{"compound": "neptunium tungsten boride (NpWB4)", "space_group": "Pbam", "method": "r²SCAN", "unit-cell volume (24 atoms) [Å³]": 258.2}
{"compound": "titanium molybdenum silicide (TiMoSi2)", "space_group": "C2/m", "method": "r²SCAN", "cell volume V (8 atoms) [Å³]": 114.8}
{"compound": "ZnCdSeTe", "space_group": "Pmm2", "method": "PET-OMat-S+D3(BJ) (machine-learned potential)", "conventional cell volume [Å³]": 113.5, "number of atoms in the cell": 4}
{"compound": "lead cadmium tin telluride (Pb3CdSnTe5)", "space_group": "Cm", "method": "r²SCAN", "cell volume V [Å³]": 658.3, "number of atoms in the cell": 20}
{"compound": "copper mercury gallium sulfide (CuHg2GaS4)", "space_group": "I-42m", "method": "r²SCAN", "volume of the unit cell [Å³]": 352.9, "number of formula units Z": 2}
{"compound": "Ba3Sn2O9H4", "space_group": "P-1", "method": "r2SCAN+rVV10", "cell volume (18 atoms) [Å³]": 215.6}
{"compound": "AlIn2P2As", "space_group": "I-4m2", "method": "GGA-PBEsol", "volume of the conventional unit cell (Z = 2) [Å³]": 293.3}
{"compound": "rubidium plutonium hafnium sulfide (Rb2Pu2HfS6)", "space_group": "C2/m", "method": "r2SCAN+rVV10", "unit-cell volume (Z = 2) [Å³]": 634.3}
{"compound": "TiGaAl2", "space_group": "I4/mmm", "method": "SCAN", "unit cell volume [Å³]": 124.6, "number of atoms in the cell": 8}
{"compound": "Bi3AsSe3Te3", "space_group": "R3m", "method": "r2SCAN+rVV10", "unit cell volume (hexagonal axes, 30 atoms) [Å³]": 904.3, "volume per atom [Å³]": 30.14}
{"compound": "Ca(OH)Br (calcium hydroxybromide)", "space_group": "P6_3mc", "method": "r2SCAN+rVV10", "volume of the unit cell (8 atoms) [Å³]": 135.9}
{"compound": "MgMo4AlC2", "space_group": "P-6m2", "method": "GGA-PBEsol", "cell volume V [Å³]": 108.6, "number of formula units Z": 1}
{"compound": "SnGaInCdP4", "space_group": "I-4", "method": "HSE", "volume of the unit cell [Å³]": 385.9, "number of formula units Z": 2}
{"compound": "marcasite iron ditelluride", "space_group": "Pnnm", "method": "r2SCAN+rVV10", "unit cell volume [Å³]": 125.7, "number of formula units Z": 2, "volume per atom [Å³]": 20.94}
{"compound": "Pa2Re3Al9", "space_group": "Cmcm", "method": "r²SCAN", "cell volume V (56 atoms) [Å³]": 949.2}
{"compound": "Li2NaAsO4", "space_group": "Pmn2_1", "method": "PET-MAD-S 1.6 (machine-learned potential)", "cell volume [Å³]": 181.2, "number of formula units Z": 2}
{"compound": "Ru3Sn7", "space_group": "Im-3m", "method": "HSE", "unit cell volume (40 atoms) [Å³]": 815.2}
{"compound": "Sc2ON", "space_group": "P4/mmm", "method": "r²SCAN", "unit cell volume (4 atoms) [Å³]": 44.48}
{"compound": "cadmium zinc oxide (CdZnO2)", "space_group": "R3m", "method": "MACE-MPA-0 (machine-learned potential)", "conventional cell volume (hexagonal axes) [Å³]": 174.8, "number of formula units Z": 3}
{"compound": "thallium molybdenum oxide (Tl6MoO12)", "space_group": "R-3", "method": "PET-OMAD-S (machine-learned potential)", "unit cell volume (hexagonal axes) [Å³]": 772.9, "number of atoms in the cell": 57}
{"compound": "barium calcium titanium oxide (BaCaTi2O6)", "space_group": "R3", "method": "LDA+U", "unit-cell volume (hexagonal axes, 30 atoms) [Å³]": 385.4}
{"compound": "Sr3PBr3", "space_group": "Pm-3m", "method": "r²SCAN", "unit cell volume (7 atoms) [Å³]": 238.5, "volume per atom [Å³]": 34.07}
{"compound": "rock salt zinc monoxide", "space_group": "Fm-3m", "method": "PET-MAD-S 1.6+D3(BJ) (machine-learned potential)", "unit-cell volume [Å³]": 76.53, "number of atoms in the cell": 8}
{"compound": "SnGeSi6", "space_group": "P-42m", "method": "LDA", "unit cell volume [Å³]": 172.2, "number of atoms in the cell": 8, "volume per atom [Å³]": 21.52}